Computed values

C₆H₄BClF₃AsO₂ (space group C2/c, no. 15); SevenNet-0+D3(BJ) (machine-learned potential); conventional cell volume (Z = 8): 1838 Å³
Mg₂RhAu (space group Fm-3m, no. 225); GGA-PBEsol; conventional cell volume: 250.7 Å³; number of formula units Z: 4
ZnP₂ (space group Pna2₁, no. 33); r²SCAN; conventional cell volume (Z = 4): 235.9 Å³
CsMoO₃ (space group P2₁/m, no. 11); r²SCAN; conventional cell volume: 248.3 Å³; number of formula units Z: 2; volume per atom: 24.83 Å³
WCu₂Al (space group P4/mmm, no. 123); GGA-PBEsol; conventional cell volume: 52.12 Å³; number of formula units Z: 1; volume per atom: 13.03 Å³
RuRh2Pt (space group I-4m2); GGA-PBEsol; conventional cell volume (8 atoms): 110.4 Å³
Ni4CuAg (space group P-1); EAM (force field); conventional cell volume (Z = 1): 74.09 Å³
LiCuScF₆ (space group P4₂nm, no. 102); r²SCAN+U; conventional cell volume (Z = 2): 205.7 Å³
CsRbNa₂S₂ (space group P4mm, no. 99); PET-OMAD-S+D3(BJ) (machine-learned potential); conventional cell volume: 159.5 Å³; number of atoms in the cell: 6
Hg₃ZnTe₄ (space group Pc, no. 7); Stillinger-Weber (force field); conventional cell volume: 516.6 Å³; number of formula units Z: 2
Hg5W18O54 (space group P-62m); r²SCAN; conventional cell volume (Z = 1): 1090 Å³
MgAsP (space group Pna2₁, no. 33); PET-OMAD-S (machine-learned potential); conventional cell volume: 299.7 Å³; number of formula units Z: 4
YCuTe₂ (space group P3m1, no. 156); PET-OMat-S (machine-learned potential); conventional cell volume: 113.9 Å³; number of formula units Z: 1
InB₃N₂P₂ (space group Pm, no. 6); r²SCAN; conventional cell volume: 124.4 Å³; number of atoms in the cell: 8
PbZrO₃ (space group Pbam, no. 55); HSE; conventional cell volume: 573.0 Å³; number of formula units Z: 8; volume per atom: 14.33 Å³
W7Al (space group Im-3m); r²SCAN; conventional cell volume (Z = 2): 251.4 Å³
RbV₃O₆(SeO₃)₂ (space group P6₃, no. 173); r²SCAN; conventional cell volume: 503.6 Å³; number of formula units Z: 2
PtCu5 (space group P4/mmm); GGA-PBEsol; conventional cell volume (6 atoms): 72.14 Å³
Ba2SmInTe5 (space group Cmc21); BLYP; conventional cell volume (36 atoms): 1475 Å³
KLiTa2O6 (space group Pmm2); LDA; conventional cell volume: 123.1 Å³; number of formula units Z: 1
BiAsSe (space group Pnma, no. 62); r²SCAN+rVV10; conventional cell volume (12 atoms): 317.0 Å³; volume per atom: 26.42 Å³
LuSbO4 (space group C2/c); r²SCAN; conventional cell volume (Z = 4): 287.3 Å³; volume per atom: 11.97 Å³
HfPd2Ni (space group I4/mmm); HISS; conventional cell volume (Z = 2): 119.0 Å³
AgZn (space group P-6m2, no. 187); GGA-PBEsol; conventional cell volume (Z = 1): 30.78 Å³